First-principles data

Within DFT (r2SCAN), La3N2Sn (I4/mmm) (constrained to the La3SnO2 lattice) is found to have a mean nearest-neighbour distance of 2.593 Å and a mean distance d_avg of the 5 nearest atoms from the N site of 2.479 Å.

Si2Ge (P63/mmc) (on the lattice of Ni2Ge) was studied in DFT (r2SCAN), where its mean nearest-neighbour distance equals 2.371 Å and its average distance from the Si site to the atoms in its nearest-neighbour shell equals 2.565 Å.

Ge2Hf2Ni(010) (C2/m) (film 3.9 angstroms in thickness) was studied in DFT (r2SCAN), where its mean nearest-neighbour distance equals 2.546 Å, its film thickness measured between the outermost atomic centers equals 2.692 Å and its min. internuclear distance equals 2.455 Å.

HfNi (Pm-3m) (constrained to the NiTi lattice) was studied in DFT (PBEsol), where its mean nearest-neighbour distance equals 2.572 Å and its mean distance d_avg of the 8 nearest atoms from the Hf site equals 2.572 Å.

The (110) surface of Co4ZnGa3 (P4/mmm) (6.0 Å film) was studied in DFT (PBEsol), where its mean nearest-neighbour distance equals 2.410 Å, its film thickness measured between the outermost atomic centers equals 4.358 Å and its min. internuclear distance equals 2.348 Å.

Within DFT (r2SCAN), the (110) surface of InSnBi (F-43m) (10.3 Å film) is found to have a mean nearest-neighbour distance of 3.125 Å, a film thickness measured between the outermost atomic centers of 7.811 Å and a min. internuclear distance of 3.084 Å.

The (110) surface of Ga2NP (Pmc21) (9.1 Å film) was studied in hybrid DFT (HSE06), where its mean nearest-neighbour distance equals 2.003 Å, its film thickness measured between the outermost atomic centers equals 7.916 Å and its min. internuclear distance equals 1.816 Å.

Within DFT (r2SCAN), the (110) surface of Ti2InGa (P4/mmm) (6.1 Å film) is found to have a mean nearest-neighbour distance of 2.803 Å, a film thickness measured between the outermost atomic centers of 4.443 Å and a min. internuclear distance of 2.708 Å.